First-principles data

PBEsol run on orthorhombic TaRu6Al5 in Cmmm, No. 65 finished: atomic volume = 14 Å^3/atom
r²SCAN run on monoclinic Na3Li2RuO6 in C2/m, No. 12 finished: 4d orbital population per Ru atom (occupied states) = 5.3, centroid of the occupied Ru 4d PDOS (E_F = 0) = -5.56 eV, 2p orbital population per O atom (occupied states) = 5.0, centroid of the occupied O 2p PDOS (E_F = 0) = -2.53 eV
r²SCAN run on tetragonal Ti3VC4 in I4/mmm, No. 139 finished: average partial charge on titanium by Bader partitioning = 1.78 e, average partial charge on vanadium by Bader partitioning = 1.64 e, average partial charge on carbon by Bader partitioning = -1.75 e
PBEsol run on rhombohedral KRhS2 in R-3m, No. 166 finished: lowest zone-center optical phonon frequency (negative if imaginary) = -91.04 cm^-1
r²SCAN run on triclinic Sr2Br3F13 in P-1, No. 2, (-212) face finished: surface energy σ = 0.1 J m-2
r²SCAN+D3(BJ)+SOC run on rhombohedral RbPtF6 in R-3m, No. 166 finished: calculated electronic band gap = 0.0 eV
r²SCAN run on tetragonal Rb2SeF4Br2 in I4/mmm, No. 139, neutral Se vacancy defect (VSe), 36-atom cell finished: average displacement of first-nearest-neighbor atoms away from the defect site = -0.017 Å, largest displacement of a host atom = 2.292 Å
r²SCAN run on tetragonal TiV3Mo4 in P4/mmm, No. 123 finished: Ti 3d PDOS at E_F (states/eV/Ti atom) = 1.11, V 3d PDOS at E_F (states/eV/V atom) = 0.89, Mo 4d PDOS at E_F (states/eV/Mo atom) = 0.82
N12 run on cubic MgNbRuAl in F-43m, No. 216 finished: lowest zone-center optical phonon frequency (negative if imaginary) = 168.3 cm^-1, optical anisotropy Δn (n_e − n_o) = 0.000
r²SCAN+rVV10 run on monoclinic Au3Ge2Bi2 in C2/m, No. 12 finished: stiffness matrix element C11 = 85.3 GPa, stiffness matrix element C12 = 70.3 GPa, stiffness matrix element C13 = 54.5 GPa, stiffness matrix element C22 = 105 GPa, stiffness matrix element C23 = 41.7 GPa, stiffness matrix element C33 = 81.7 GPa
r²SCAN run on tetragonal Y2PtGa in P4/mmm, No. 123 finished: DOS(E_F) (with SOC) = 0.46 per eV per atom
MS0 run on orthorhombic In2Te3 in Fdd2, No. 43, on the lattice of Sb2Te3 finished: calculated electronic band gap = 0.0 eV; vs experiment: unstrained In2Te3 (F-43m): band gap = 1.2 eV